Cd2Zn3STe4 (#160) by HSE06 -> cell volume (hexagonal axes, 30 atoms) 886.7 Å³